First-principles data

With r2SCAN, we obtain for a (001) slab of tetragonal Ti₂CuAu [P4/nmm] (slab: large) an adsorption energy of F by r2SCAN of -0.57 eV.